Computed values

compound, symmetry, functional, remark, result
AlGaP2, No. 25, PBEsol, -, volume of the unit cell 243.4 Å³; number of atoms in the cell 12
RbFeB3O6, P-1, PBE+U, -, cell volume (Z = 2) 310.2 Å³
SnC2N2Se2, No. 2, rev-vdW-DF2, -, cell volume V 296.5 Å³; number of atoms in the cell 14
half-Heusler lanthanum platinum bismuthide, No. 216, r2SCAN, -, volume of the conventional unit cell 334.0 Å³; number of atoms in the cell 12
diphosphorus triselenide (P2Se3), No. 164, PBEsol+D3(BJ), -, unit cell volume (5 atoms) 99.29 Å³
AlInO3, No. 155, PBEsol, -, "cell volume (hexagonal axes, Z = 6) 320.6 Å³"
BiLi5S4, No. 71, r2SCAN+D4, -, volume of the conventional unit cell 377.2 Å³; number of formula units Z 2; volume per atom 18.86 Å³
Sn2SiGeO8, No. 71, SevenNet-l3i5 (machine-learned potential), -, volume of the unit cell (24 atoms) 255.6 Å³; volume per atom 10.65 Å³
Si2GeC, No. 115, LDA, -, cell volume 58.11 Å³; number of atoms in the cell 4
RhCoBa3O6, No. 15, PBE+U, -, conventional cell volume (44 atoms) 681.6 Å³
Cd7Pt2Ba, No. 191, r2SCAN, -, unit cell volume 226.9 Å³; number of atoms in the cell 10
InSi2TaO8, I-4m2, MACE-MPA-0 (machine-learned potential), -, volume of the unit cell (24 atoms) 263.5 Å³
Ru4NiCo3, No. 229, r2SCAN, -, volume of the unit cell 202.9 Å³; number of atoms in the cell 16; volume per atom 12.68 Å³
CuAgCl2, No. 123, PW91, -, unit cell volume 78.85 Å³; number of atoms in the cell 4; volume per atom 19.71 Å³
tetrafluorogermane (GeF4), No. 217, r2SCAN+rVV10+SOC, -, conventional cell volume 146.4 Å³; number of formula units Z 2; volume per atom 14.64 Å³
trizinc tellurate (Zn3TeO6), No. 148, r2SCAN, -, "unit cell volume (hexagonal axes, 60 atoms) 672.6 Å³; volume per atom 11.21 Å³"
Ti2ZrRuN4, P-6m2, HSE06, -, unit-cell volume (Z = 1) 82.66 Å³
GeSi5C6, No. 157, GFN1-xTB (tight binding), -, unit-cell volume 137.6 Å³; number of atoms in the cell 12
WLa2O6, No. 15, PBE, -, unit cell volume (36 atoms) 550.8 Å³
CdI2-type VI2, P-3m1, r2SCAN+U+rVV10, -, unit-cell volume (Z = 1) 97.74 Å³
SrBaZr2O6, P4/mmm, WC, -, volume of the unit cell (10 atoms) 143.7 Å³; volume per atom 14.37 Å³
Co2WVGe2, No. 31, HSE06, -, unit cell volume (Z = 2) 152.6 Å³; volume per atom 12.72 Å³
Pu2UNa3S6, No. 12, r2SCAN, -, cell volume (Z = 2) 574.3 Å³
germanium(IV) selenide (GeSe2), No. 164, optB86b-vdW, -, cell volume 68.88 Å³; number of formula units Z 1
Sn2SrN2, No. 166, LDA, doubtful: it relaxed to a cell whose proportions differ from the given one's by over 8%, volume of the conventional unit cell (hexagonal axes) 269.5 Å³; number of atoms in the cell 15; volume per atom 17.97 Å³
KNaEuNbO5, P4/nmm, MACE-MPA-0+D3(BJ) (machine-learned potential), -, cell volume V 270.6 Å³; number of atoms in the cell 18
Mg2Sb3As, No. 5, HSEsol+SOC, -, cell volume V (12 atoms) 339.5 Å³; volume per atom 28.30 Å³
Al5GaAs5Sb, No. 156, PBEsol, -, unit cell volume 285.6 Å³; number of formula units Z 1
boron nitride (BN), No. 216, PBE, -, unit cell volume 47.66 Å³; number of formula units Z 4
TiGa2In2N5, No. 160, r2SCAN, -, "unit-cell volume (hexagonal axes, 30 atoms) 397.3 Å³"
1T-TiSe2, P-3m1, LDA, -, cell volume V 59.56 Å³; number of formula units Z 1
SrBe3O4, P-62c, r2SCAN+rVV10, -, conventional cell volume 161.4 Å³; number of formula units Z 2